Computed values

r2SCAN+D3(BJ) run on hexagonal HgO, +2.4% uniaxial strain along [0001] finished: wavenumber of the lowest-lying optical phonon at the Brillouin zone centre (negative if imaginary) = 37.35 1/cm
r2SCAN + spin-orbit coupling run on MgHgS2 [Cm] finished: electrical conductivity per relaxation time σ/τ of the undoped material at 900 K = 0.00072 ×10¹⁸ per Ω m s
r2SCAN+rVV10 run on orthorhombic Y₄SbTe₃ [Cmmm, #65] finished: hyperbolic bandwidth = 0.00 eV, ⟨ε2^inter⟩ (800–2500 nm) = 3.9
r2SCAN meta-GGA run on cubic HfTiCoIr [F-43m, #216] finished: E_f = -0.71 eV atom⁻¹
HSEsol run on Cs2KAgF6 [Fm-3m] (remark: doubtful: a missing or small moment may come from starting with too little spin, or none) finished: wavenumber of the lowest-lying optical phonon at the Brillouin zone centre (negative if imaginary) = -2189 1/cm
r2SCAN meta-GGA run on monoclinic Mg₂ZrTa₃N₆ [C2/m, #12] finished: E_f = -1.38 eV atom⁻¹
r2SCAN meta-GGA run on Mo12Al3Si [Pmmm] finished: 450 nm reflectance = 56 %, 550 nm reflectance = 59 %, 633 nm reflectance = 59 %, 650 nm reflectance = 59 %
r2SCAN meta-GGA run on monoclinic Ba₃ScNp₂O₉ [Cm, #8] finished: first-neighbor distance r(Np–O) = 2.08 angstrom, first-neighbor distance r(Sc–O) = 2.08 angstrom, first-neighbor distance r(Ba–O) = 2.83 angstrom
r2SCAN meta-GGA run on rhombohedral Sc₄Rh₂AuIn [R-3m, #166] finished: imaginary part of the dielectric constant due to interband transitions at 3 eV = 11, imaginary part of the dielectric constant due to interband transitions at 5 eV = 9.8
DFT (PBEsol) run on Ti3Si3Mo2Ru4 [I4/mmm] finished: E_f = -0.67 eV atom⁻¹
r2SCAN+rVV10 run on BaLaCuS3 [Cmcm] finished: effective mass of holes in the a direction = 1.1 m₀, hole eff. mass (b direction) = 1.7 m₀, mh* along c = 2.5 m₀
HSE06 hybrid DFT run on monoclinic C₈H₄N₈ [P2₁, #4] finished: computed band gap = 3.91 eV